{"formula": "tetragonal MgBa4", "sg": "I4/mmm", "xc": "r2SCAN", "lowest bulk plasmon energy [eV]": 6.99, "plasmonic FOM (−Re ε/Im ε) at 633 nm": 0.44, "αs (opaque sample) [%]": 45, "visible transmittance T_vis at a film thickness of 10 nm [%]": 50}